We ran r2SCAN+rVV10 on Tl4AtCl3 [Cmmm] and found that its density of states effective mass for electrons is 0.54 m0, its N$_{C}$ (300 K) is 9.9e+18 cm⁻³, its E$_{CB2}$ − E$_{CB1}$ is 0.12 eV, its effective mass of holes is 0.38 m0, its density-of-states mass m$_{d}$* for holes is 0.41 m0 and its hole effective density of states (Nv) at 300 K is 6.7e+18 cm⁻³.

When Ag2 F6 Ga1 Tl1 [#148] is calculated with r2SCAN, the density of states effective mass for electrons is 0.78 m0, the N$_{C}$ (300 K) is 1.7e+19 cm⁻³, the E$_{CB2}$ − E$_{CB1}$ is 1.90 eV, the effective mass of holes is 34 m0, the density-of-states mass m$_{d}$* for holes is 36 m0 and the hole effective density of states (Nv) at 300 K is 5.3e+21 cm⁻³.

When LiFePO4 [Pnma] is calculated with r2SCAN+U, the density of states effective mass for electrons is 3.9 m0, the N$_{C}$ (300 K) is 1.9e+20 cm⁻³, the energy offset of the next same-spin conduction band is 0.00 eV, the effective mass of holes is 48 m0, the density-of-states mass m$_{d}$* for holes is 26 m0 and the hole effective density of states (Nv) at 300 K is 3.4e+21 cm⁻³.

We ran r2SCAN+rVV10 on C6H8N10S2Zn [P-1] and found that its density of states effective mass for electrons is 7.8 m0, its N$_{C}$ (300 K) is 5.5e+20 cm⁻³, its E$_{CB2}$ − E$_{CB1}$ is 0.04 eV, its effective mass of holes is 13 m0, its density-of-states mass m$_{d}$* for holes is 12 m0 and its hole effective density of states (Nv) at 300 K is 1e+21 cm⁻³.

We ran r2SCAN on Sr2NF [I41/amd] and found that its density of states effective mass for electrons is 0.34 m0, its N$_{C}$ (300 K) is 4.9e+18 cm⁻³, its E$_{CB2}$ − E$_{CB1}$ is 0.27 eV, its effective mass of holes is 1.1 m0, its density-of-states mass m$_{d}$* for holes is 2.9 m0 and its hole effective density of states (Nv) at 300 K is 1.2e+20 cm⁻³.

We ran r2SCAN on BiCu3Se3 [R-3] and found that its density of states effective mass for electrons is 0.72 m0, its N$_{C}$ (300 K) is 1.5e+19 cm⁻³, its E$_{CB2}$ − E$_{CB1}$ is 0.22 eV, its effective mass of holes is 0.93 m0, its density-of-states mass m$_{d}$* for holes is 4.6 m0 and its hole effective density of states (Nv) at 300 K is 2.5e+20 cm⁻³.

When C$_{34}$H$_{26}$F$_{2}$N$_{10}$O$_{4}$Pd [#2] is calculated with r2SCAN+rVV10, the density of states effective mass for electrons is 7.2 m0, the N$_{C}$ (300 K) is 4.8e+20 cm⁻³, the E$_{CB2}$ − E$_{CB1}$ is 0.12 eV, the effective mass of holes is 3.6 m0, the density-of-states mass m$_{d}$* for holes is 4.4 m0 and the hole effective density of states (Nv) at 300 K is 2.3e+20 cm⁻³.

When C$_{10}$H$_{14}$Br$_{2}$Ru [#2] is calculated with r2SCAN+rVV10, the density of states effective mass for electrons is 5.5 m0, the N$_{C}$ (300 K) is 3.2e+20 cm⁻³, the E$_{CB2}$ − E$_{CB1}$ is 0.05 eV, the effective mass of holes is 18 m0, the density-of-states mass m$_{d}$* for holes is 9.5 m0 and the hole effective density of states (Nv) at 300 K is 7.4e+20 cm⁻³.

When C$_{5}$H$_{6}$BiCl$_{4}$N [#9] is calculated with r2SCAN+rVV10, the density of states effective mass for electrons is 12 m0, the N$_{C}$ (300 K) is 9.9e+20 cm⁻³, the E$_{CB2}$ − E$_{CB1}$ is 0.00 eV, the effective mass of holes is 1.5 m0, the density-of-states mass m$_{d}$* for holes is 2.2 m0 and the hole effective density of states (Nv) at 300 K is 8e+19 cm⁻³.

We ran r2SCAN+rVV10 on K2PmTbSe4 [P2/m] and found that its density of states effective mass for electrons is 1.0 m0, its N$_{C}$ (300 K) is 2.6e+19 cm⁻³, its E$_{CB2}$ − E$_{CB1}$ is 0.02 eV, its effective mass of holes is 0.72 m0, its density-of-states mass m$_{d}$* for holes is 1.4 m0 and its hole effective density of states (Nv) at 300 K is 4e+19 cm⁻³.

When Ce1 O6 Pa1 Sr2 [#14] is calculated with r2SCAN, the density of states effective mass for electrons is 14 m0, the N$_{C}$ (300 K) is 1.3e+21 cm⁻³, the energy offset of the next same-spin conduction band is 0.00 eV, the separation between the spin-up and spin-down conduction band minima is 0.01 eV, the density-of-states mass m$_{d}$* for holes is 29 m0 and the hole effective density of states (Nv) at 300 K is 4e+21 cm⁻³.

When Cl1 Eu2 H3 [#164] is calculated with r2SCAN, the density of states effective mass for electrons is 0.93 m0, the N$_{C}$ (300 K) is 2.2e+19 cm⁻³, the energy offset of the next same-spin conduction band is 0.78 eV, the separation between the spin-up and spin-down conduction band minima is 0.36 eV, the effective mass of holes is 0.19 m0 and the density-of-states mass m$_{d}$* for holes is 0.18 m0.

When r-boron nitride [#160] is calculated with r2SCAN+rVV10, the density of states effective mass for electrons is 1.6 m0, the N$_{C}$ (300 K) is 5.1e+19 cm⁻³, the effective mass of holes is 0.94 m0, the density-of-states mass m$_{d}$* for holes is 6.0 m0 and the hole effective density of states (Nv) at 300 K is 3.7e+20 cm⁻³.

We ran r2SCAN+rVV10 on C$_{4}$H$_{6}$O$_{3}$ [#14] and found that its density of states effective mass for electrons is 2.8 m0, its N$_{C}$ (300 K) is 1.2e+20 cm⁻³, its E$_{CB2}$ − E$_{CB1}$ is 0.07 eV, its effective mass of holes is 5.3 m0, its density-of-states mass m$_{d}$* for holes is 11 m0 and its hole effective density of states (Nv) at 300 K is 8.8e+20 cm⁻³.

When Eu1 F1 Mo1 O4 [#14] is calculated with r2SCAN, the density of states effective mass for electrons is 15 m0, the N$_{C}$ (300 K) is 1.5e+21 cm⁻³, the energy offset of the next same-spin conduction band is 0.00 eV, the separation between the spin-up and spin-down conduction band minima is 3.29 eV, the effective mass of holes is 19 m0 and the density-of-states mass m$_{d}$* for holes is 11 m0.

We ran r2SCAN on K2ReO4 [C2/m] and found that its density of states effective mass for electrons is 7.0 m0, its N$_{C}$ (300 K) is 4.7e+20 cm⁻³, its energy offset of the next same-spin conduction band is 0.00 eV, its effective mass of holes is 9.8 m0, its density-of-states mass m$_{d}$* for holes is 8.7 m0 and its hole effective density of states (Nv) at 300 K is 6.5e+20 cm⁻³.